Calculated properties

With GGA-PBEsol, we obtain for Li7Na2As3 (No. 139) a net spin moment of 0.00 Bohr magnetons per atom.

Calculations on Pd3AuH (Pm-3m) with linear response in PBEsol yield an electron-phonon interaction constant λ of 0.23.

With PBE+D3(BJ), we obtain for wurtzite CdSe (P63mc) (-1% biaxial strain in the (0001) plane) an effective mass of electrons of 0.06 mₑ. Experimentally, unstrained CdSe (P63mc) has an electron mass of 0.13 m_e (mean value).

Calculations on the Pt3Rh overlayer on Ir(111) (250 °C, 10000 Pa) with PBE yield a minimum exchange energy with the second layer of 0.03 eV, an OH + H reaction barrier of 0.26 eV and a log10(time to clean [s]) of -4.04.

With GGA-PBE, we obtain for B2 YRh (Pm-3m) a net spin moment of 0.00 Bohr magnetons per atom.

Calculations on CuRhTe (P4/nmm) with r2SCAN+rVV10 yield a G of 20 GPa and a Young's modulus of elasticity of 57 GPa.

Calculations on GaCu3Se4 (No. 115) with GGA-PBEsol yield a density ρ of 5.81 g/cm³ and an electronic density of states at the Fermi level N(EF) of 0.49 per eV per atom.

Calculations on Mn3KO6 (No. 11) with r²SCAN yield a calculated lowest direct bandgap of 1.38 eV.